compound & space group & method & result \\
\hline
Ta2TiCo9 & P-3m1 & DFT-r2SCAN & unit cell volume 137.8 Å³; number of formula units Z 1 \\
Sc2Co & I4/mcm & DFT-r2SCAN & conventional cell volume 224.8 Å³; number of atoms in the cell 12 \\